{"formula": "a-(Al2O3)0.613(HfO2)0.387", "xc": "r2SCAN+rVV10", "remark": "a learned potential made the glass; this method failed its lab check; its conductivities tend to be low", "thermal conductivity at 300 K from Allen-Feldman theory [W m⁻¹ K⁻¹]": 1.08, "thermal diffusivity D at T = 300 K [mm²/s]": 0.437}
{"formula": "amorphous Ti82La18 oxide", "xc": "r2SCAN+rVV10", "remark": "a learned potential made the glass; this method failed its lab check; its conductivities tend to be low", "thermal conductivity at 300 K from Allen-Feldman theory [W m⁻¹ K⁻¹]": 1.05, "thermal diffusivity D at T = 300 K [mm²/s]": 0.406}
{"formula": "a-(HfO2)0.59(ZrO2)0.41", "xc": "r2SCAN+rVV10", "remark": "a learned potential made the glass; this method failed its lab check; its conductivities tend to be low", "thermal conductivity at 300 K from Allen-Feldman theory [W m⁻¹ K⁻¹]": 0.896, "thermal diffusivity D at T = 300 K [mm²/s]": 0.353}
{"formula": "a-Si0.9Al0.1O0.134N1.21", "xc": "r2SCAN+rVV10", "remark": "a learned potential made the glass; this method failed its lab check; its conductivities tend to be low", "thermal conductivity at 300 K from Allen-Feldman theory [W m⁻¹ K⁻¹]": 1.41, "thermal diffusivity D at T = 300 K [mm²/s]": 0.679}
{"formula": "a-La20Sc20O60 (at.%)", "xc": "r2SCAN+rVV10", "remark": "a learned potential made the glass; this method failed its lab check; its conductivities tend to be low", "thermal conductivity at 300 K from Allen-Feldman theory [W m⁻¹ K⁻¹]": 0.843, "thermal diffusivity D at T = 300 K [mm²/s]": 0.365}
{"formula": "a-(In2O3)0.439(GeO2)0.36(ZrO2)0.201", "xc": "r2SCAN+rVV10", "remark": "a learned potential made the glass; this method failed its lab check; its conductivities tend to be low", "thermal conductivity at 300 K from Allen-Feldman theory [W m⁻¹ K⁻¹]": 0.758, "thermal diffusivity D at T = 300 K [mm²/s]": 0.310}
{"formula": "a-(SiO2)0.94(CaO)0.06", "xc": "r2SCAN+rVV10", "remark": "a learned potential made the glass; this method failed its lab check; its conductivities tend to be low", "thermal conductivity at 300 K from Allen-Feldman theory [W m⁻¹ K⁻¹]": 0.932, "thermal diffusivity D at T = 300 K [mm²/s]": 0.541}
{"formula": "amorphous 93SiO2-7TiO2 (mol%)", "xc": "r2SCAN+rVV10", "remark": "a learned potential made the glass; the cells have voids; this method failed its lab check; its conductivities tend to be low", "thermal conductivity at 300 K from Allen-Feldman theory [W m⁻¹ K⁻¹]": 0.922, "thermal diffusivity D at T = 300 K [mm²/s]": 0.569}
{"formula": "a-(HfO2)0.77(TiO2)0.12(SiO2)0.11", "xc": "r2SCAN+rVV10", "remark": "a learned potential made the glass; this method failed its lab check; its conductivities tend to be low", "thermal conductivity at 300 K from Allen-Feldman theory [W m⁻¹ K⁻¹]": 0.801, "thermal diffusivity D at T = 300 K [mm²/s]": 0.325}
{"formula": "a-(Al2O3)0.754(MgO)0.246", "xc": "r2SCAN+rVV10", "remark": "a learned potential made the glass; this method failed its lab check; its conductivities tend to be low", "thermal conductivity at 300 K from Allen-Feldman theory [W m⁻¹ K⁻¹]": 1.54, "thermal diffusivity D at T = 300 K [mm²/s]": 0.614}
{"formula": "a-Ge38As19Se43", "xc": "r2SCAN+rVV10", "remark": "a learned potential made the glass; this method failed its lab check; its conductivities tend to be low", "thermal conductivity at 300 K from Allen-Feldman theory [W m⁻¹ K⁻¹]": 0.184, "thermal diffusivity D at T = 300 K [mm²/s]": 0.126}
{"formula": "amorphous Al61Mg31Si8 oxide", "xc": "r2SCAN+rVV10", "remark": "a learned potential made the glass; this method failed its lab check; its conductivities tend to be low", "thermal conductivity at 300 K from Allen-Feldman theory [W m⁻¹ K⁻¹]": 1.43, "thermal diffusivity D at T = 300 K [mm²/s]": 0.581}
{"formula": "a-In13Se87", "xc": "r2SCAN+rVV10", "remark": "a learned potential made the glass; this method failed its lab check; its conductivities tend to be low", "thermal conductivity at 300 K from Allen-Feldman theory [W m⁻¹ K⁻¹]": 0.142, "thermal diffusivity D at T = 300 K [mm²/s]": 0.106}
{"formula": "a-Si35Te65", "xc": "r2SCAN+rVV10", "remark": "a learned potential made the glass; this method failed its lab check; its conductivities tend to be low", "thermal conductivity at 300 K from Allen-Feldman theory [W m⁻¹ K⁻¹]": 0.122, "thermal diffusivity D at T = 300 K [mm²/s]": 0.113}
{"formula": "amorphous Si66C34 at 2.531 g/cm³", "xc": "r2SCAN+rVV10", "remark": "a learned potential made the glass; this method failed its lab check; its conductivities tend to be low", "thermal conductivity at 300 K from Allen-Feldman theory [W m⁻¹ K⁻¹]": 0.882, "thermal diffusivity D at T = 300 K [mm²/s]": 0.465}
{"formula": "a-C81H19 (at.%, 3.125 g/cm3)", "xc": "r2SCAN+rVV10", "remark": "a learned potential made the glass; the glass is under strong stress; this method failed its lab check; its conductivities tend to be low", "thermal conductivity at 300 K from Allen-Feldman theory [W m⁻¹ K⁻¹]": 2.17, "thermal diffusivity D at T = 300 K [mm²/s]": 1.11}
{"formula": "a-Al0.53Mg0.47O1.102N0.109", "xc": "r2SCAN+rVV10", "remark": "a learned potential made the glass; this method failed its lab check; its conductivities tend to be low", "thermal conductivity at 300 K from Allen-Feldman theory [W m⁻¹ K⁻¹]": 1.47, "thermal diffusivity D at T = 300 K [mm²/s]": 0.595}
{"formula": "a-(Ga2O3)0.55(MgO)0.45", "xc": "r2SCAN+rVV10", "remark": "a learned potential made the glass; this method failed its lab check; its conductivities tend to be low", "thermal conductivity at 300 K from Allen-Feldman theory [W m⁻¹ K⁻¹]": 0.992, "thermal diffusivity D at T = 300 K [mm²/s]": 0.381}
{"formula": "a-Ge22.22Sb22.22Se55.56 (at.%)", "xc": "r2SCAN+rVV10", "remark": "a learned potential made the glass; this method failed its lab check; its conductivities tend to be low", "thermal conductivity at 300 K from Allen-Feldman theory [W m⁻¹ K⁻¹]": 0.164, "thermal diffusivity D at T = 300 K [mm²/s]": 0.122}
{"formula": "a-Ga5Ge23Se72", "xc": "r2SCAN+rVV10", "remark": "a learned potential made the glass; this method failed its lab check; its conductivities tend to be low", "thermal conductivity at 300 K from Allen-Feldman theory [W m⁻¹ K⁻¹]": 0.143, "thermal diffusivity D at T = 300 K [mm²/s]": 0.114}
{"formula": "a-(SnO2)0.7(SiO2)0.3", "xc": "r2SCAN+rVV10", "remark": "a learned potential made the glass; this method failed its lab check; its conductivities tend to be low", "thermal conductivity at 300 K from Allen-Feldman theory [W m⁻¹ K⁻¹]": 0.660, "thermal diffusivity D at T = 300 K [mm²/s]": 0.293}
{"formula": "amorphous Si51Ca49 oxide", "xc": "r2SCAN+rVV10", "remark": "a learned potential made the glass; this method failed its lab check; its conductivities tend to be low", "thermal conductivity at 300 K from Allen-Feldman theory [W m⁻¹ K⁻¹]": 0.820, "thermal diffusivity D at T = 300 K [mm²/s]": 0.396}
{"formula": "a-Hf0.44Zr0.35Y0.21O1.676N0.146", "xc": "r2SCAN+rVV10", "remark": "a learned potential made the glass; this method failed its lab check; its conductivities tend to be low", "thermal conductivity at 300 K from Allen-Feldman theory [W m⁻¹ K⁻¹]": 0.882, "thermal diffusivity D at T = 300 K [mm²/s]": 0.356}
{"formula": "amorphous Si86Zr14 oxynitride with 66% N", "xc": "r2SCAN+rVV10", "remark": "a learned potential made the glass; this method failed its lab check; its conductivities tend to be low", "thermal conductivity at 300 K from Allen-Feldman theory [W m⁻¹ K⁻¹]": 1.07, "thermal diffusivity D at T = 300 K [mm²/s]": 0.520}